First-principles data

Within PBEsol0, Sc₄InAl₂N₇ (R3m, no. 160) is found to have a calculated energy band gap of 2.52 eV. Within r²SCAN, NaFeVS3 (P21/m) is found to have an average electron effective mass of 5.00 m_0. AgIn₃P₂Se₂ (P4̄m2, no. 115) was studied in r2SCAN+rVV10, where its first-order pressure coefficient of the electronic gap equals 49.9 meV/GPa, its calculated band-gap deformation potential dE_g/d ln V equals -3.08 eV, its calculated change in the smallest direct energy gap per unit volumetric strain equals -3.08 eV and its K equals 61.8 GPa. In₀.₅Ga₀.₅Sb/In₀.₂₅Al₀.₇₅Sb (substrate: In₀.₂₅Al₀.₇₅Sb(001)) was studied in HSE06 + SOC, where its CBO (second layer relative to the first layer) equals 0.771 eV, its VBO (first layer relative to the second layer) equals 0.376 eV, its calculated energy gap of the first layer equals 0.271 eV and its calculated energy gap of the second layer equals 1.42 eV. Zn₂VN₃ (Cmc2₁, no. 36) was studied in r2SCAN + SOC, where its intrinsic thermopower at 900 K with a scattering rate proportional to the density of states equals -630 μV K⁻¹. Within HSE06, YScGe₂ (Amm2, no. 38) is found to have a cell volume per atom of 20.9 Å³ per atom. Within PBEsol+DMFT, Co₇P₄ (P6̄m2, no. 187) is found to have a largest long-lived d-shell local moment in the paramagnetic state of 0.820 Bohr magnetons and a max. instantaneous d moment of 1.537 Bohr magnetons. Within r²SCAN, Sr2Cu3ZnSb4 (P-4m2) is found to have a density of states at the Fermi level of 0.15 per eV per atom.